First-principles data

Calculations on FePt2 (I41/amd) with PBEsol (remark: not the ground state) yield a unit cell volume (Z = 8) of 336.7 Å³ and a volume per atom of 14.03 Å³. With r2SCAN+rVV10, we obtain for KAlTe2 (C2/c) a unit cell volume of 571.2 Å³ and a number of atoms in the cell of 16. Calculations on rhombohedral AuLaO2 (No. 166) with PBEsol+D3 yield a unit cell volume (hexagonal axes, 12 atoms) of 226.5 Å³ and a volume per atom of 18.87 Å³. Calculations on Hg2CuP (Cmcm) with PET-OMat-S (machine-learned potential) (remark: doubtful: it relaxed to a cell whose proportions differ from the given one's by over 8%) yield a unit cell volume of 332.8 Å³, a number of atoms in the cell of 16 and a volume per atom of 20.80 Å³. With r²SCAN, we obtain for hexagonal AlAuNb4C2 (No. 187) a unit cell volume of 118.4 Å³ and a number of formula units Z of 1. Calculations on Ag4Zn2TiGeS8 (C2) with r²SCAN yield a unit cell volume (Z = 2) of 691.1 Å³. Calculations on trigonal Al2Cu2Pd2Au3 (No. 156) with EAM (force field) yield a unit cell volume (Z = 1) of 140.3 Å³. With PET-OMAD-S (machine-learned potential), we obtain for rhombohedral AlBPSb (No. 160) a unit cell volume (hexagonal axes) of 230.5 Å³ and a number of atoms in the cell of 12. Calculations on rhombohedral TlRbO (No. 160) with HSE06 yield a unit cell volume (hexagonal axes, 9 atoms) of 221.2 Å³. With PW91, we obtain for cubic VN (No. 216) a unit cell volume (8 atoms) of 87.05 Å³. Calculations on rhombohedral Rh2Ru2Li (No. 160) with r²SCAN yield a unit cell volume (hexagonal axes, 15 atoms) of 203.2 Å³. Calculations on Rb3NaMg4F12 (Im-3m) with SevenNet-0 (machine-learned potential) yield a unit cell volume (40 atoms) of 546.0 Å³. With r2SCANh, we obtain for monoclinic PdOsSb6 (No. 12) a unit cell volume (Z = 4) of 816.0 Å³. With HSE06, we obtain for tetragonal ZnLa2Ca (No. 123) a unit cell volume of 137.8 Å³ and a number of formula units Z of 1. With optPBE-vdW, we obtain for cubic HgTe (No. 216) a unit cell volume (8 atoms) of 299.5 Å³. With PBEsol, we obtain for Pb2MgSbBi (Cmc21) a unit cell volume of 608.5 Å³ and a number of atoms in the cell of 20. With PBEsol, we obtain for half-Heusler SnPtTi a unit cell volume of 233.0 Å³ and a number of atoms in the cell of 12. Calculations on monoclinic SnGe12Pb3 (No. 6) with LDA yield a unit cell volume (Z = 1) of 402.5 Å³. With r²SCAN, we obtain for ScAgAu (I4mm) a unit cell volume of 110.3 Å³ and a number of atoms in the cell of 6. Calculations on tetragonal BiPd15Mn4 (No. 123) with r²SCAN yield a unit cell volume (Z = 1) of 306.4 Å³. Calculations on tetragonal AgSrSeH (No. 129) with PBEsol yield a unit cell volume of 152.6 Å³, a number of formula units Z of 2 and a volume per atom of 19.07 Å³. Calculations on tetragonal ZnNi9Ta2 (No. 139) with PBEsol yield a unit cell volume of 277.2 Å³ and a number of formula units Z of 2. With MACE-MPA-0 (machine-learned potential), we obtain for orthorhombic Ga3Ag4 (No. 42) (remark: doubtful) a unit cell volume (Z = 4) of 502.4 Å³. Calculations on half-Heusler RuZrTe with PBEsol yield a unit cell volume of 244.7 Å³ and a number of formula units Z of 4.